crystal, space group, functional, result
Sn2SeS, Pmc21, hybrid DFT (HSE06), magnetic moment 0.00 μB/formula unit
MgBe2P2, P-3m1, HSEsol, magnetic moment 0.00 μB per formula unit
Ti4Fe3Ir, Im-3m, DFT (r2SCAN), total spin moment per formula unit 1.65 μB
HfTaFe4, P-3m1, DFT-PBE, total spin moment 5.53 μB/formula unit